Calculated properties

[r2SCAN] MnPt3Sn4Sr2 (P-4m2, tetragonal): energy above the ground-state hull = 53 meV/atom, cohesive energy per atom = 4.43 eV per atom, DOS(EF) = 0.41 per eV per atom, Sommerfeld constant without mass enhancement = 9.7 mJ/(mol K²), mass density = 9.16 g/cm^3, formation energy with SOC = -0.726 eV per atom
[r2SCAN] PSc (P63/mmc, hexagonal): energy above the ground-state hull = 57 meV/atom, cohesive energy per atom = 5.34 eV per atom, DOS(EF) = 0.11 per eV per atom, Sommerfeld constant without mass enhancement = 0.50 mJ/(mol K²), mass density = 3.29 g/cm^3 [expt.: PSc (Fm-3m): cohesive energy 1062 kJ/mol (heats of formation), density 3.364 g/cm³ (X-ray)]
[r²SCAN+rVV10] NbTe4Ti (P2/m, monoclinic): energy above the ground-state hull = 26 meV/atom, cohesive energy per atom = 4.28 eV per atom, DOS(EF) = 0.59 per eV per atom, Sommerfeld constant without mass enhancement = 8.28 mJ/(mol K²), mass density = 6.62 g/cm^3, formation energy with SOC = -0.658 eV per atom
[PBEsol+DMFT] ScTiNi (P-62m): coefficient of the T-linear term in the electronic heat capacity = 5.022 mJ/(mol K²)
[r2SCAN] In2Mg2Pd3 (R-3m, rhombohedral): energy above the ground-state hull = 49 meV/atom, cohesive energy per atom = 3.53 eV per atom, DOS(EF) = 0.31 per eV per atom, Sommerfeld constant without mass enhancement = 5.11 mJ/(mol K²), mass density = 7.66 g/cm^3
[r2SCAN] BiSc5Se4 (Immm, orthorhombic): energy above the ground-state hull = 63 meV/atom, cohesive energy per atom = 4.83 eV per atom, DOS(EF) = 0.58 per eV per atom, Sommerfeld constant without mass enhancement = 13.7 mJ/(mol K²), mass density = 5.73 g/cm^3, formation energy with SOC = -1.570 eV per atom
[r2SCAN] InY8 (I4/mmm, tetragonal): energy above the ground-state hull = 96 meV/atom, cohesive energy per atom = 4.00 eV per atom, DOS(EF) = 0.84 per eV per atom, Sommerfeld constant without mass enhancement = 17.91 mJ/(mol K²), mass density = 4.78 g/cm^3
[PBEsol+DMFT at 600 K with a fixed double counting] Ir2La5 (C2/c, monoclinic): magnetic-ion PDOS normalized to the total DOS at the poorer DMFT gap edge (0 when the gap is absent or determined by a wide band) = 0.00 %, electronic heat capacity coefficient by DMFT = 18.27 mJ/(mol K²)
[r2SCAN] Nb2TiZn (P4mm, tetragonal): energy above the ground-state hull = 59 meV/atom, cohesive energy per atom = 4.83 eV per atom, DOS(EF) = 0.83 per eV per atom, Sommerfeld constant without mass enhancement = 7.84 mJ/(mol K²), mass density = 7.41 g/cm^3
[r2SCAN] GdCo5P3 (Pnma): energy above the ground-state hull = 0.0 meV/atom, cohesive energy per atom = 4.95 eV per atom, DOS(EF) = 0.38 per eV per atom, Sommerfeld constant without mass enhancement = 8.01 mJ/(mol K²), mass density = 8.27 g/cm^3
[PET-OMAD-S (machine-learned potential)] N2OTi2 (I4/mmm, tetragonal): lowest zone-center optical phonon frequency (negative if imaginary) = 192.6 cm^-1, directionally averaged linear coefficient of thermal expansion (CTE) at room temperature = 1.464 ppm/°C, Grüneisen γ(300 K) = 0.356, heat capacity Cp at room temperature = 89.30 J/(mol K), entropy S at T = 298.15 K = 81.80 J/(mol K)
[PBEsol+DMFT] BaNiP2V (I-4m2, tetragonal): coefficient of the T-linear term in the electronic heat capacity = 28.305 mJ/(mol K²)
[r2SCAN] Ga8Rh3Tm3 (Immm, orthorhombic): energy above the ground-state hull = 39 meV/atom, DOS(EF) = 0.50 per eV per atom, Sommerfeld constant without mass enhancement = 16.7 mJ/(mol K²), mass density = 9.35 g/cm^3
[r2SCAN] YNiAuSi2 (I-4m2): energy above the ground-state hull = 49 meV/atom, cohesive energy per atom = 5.01 eV per atom, DOS(EF) = 0.35 per eV per atom, Sommerfeld constant without mass enhancement = 4.10 mJ/(mol K²), mass density = 8.06 g/cm^3, formation energy with SOC = -0.723 eV per atom
[r2SCAN] TmVO4 (I41/amd): phonon contribution to the entropy (T = 50 K) = 7.8 J/(mol K), phonon contribution to the entropy (T = 100 K) = 30.6 J/(mol K), phonon contribution to the entropy (T = 200 K) = 79.8 J/(mol K), phonon contribution to the entropy (T = 298 K) = 120.0 J/(mol K), phonon contribution to the entropy (T = 600 K) = 207.0 J/(mol K), phonon contribution to the entropy (T = 1000 K) = 279.0 J/(mol K)
[r²SCAN+U, quasi-harmonic to first order, at constant pressure, with the electrons' part, if any] Li5O8V3 (C2/m, monoclinic): Cp(300 K) from r2SCAN+U = 306 J/(mol K)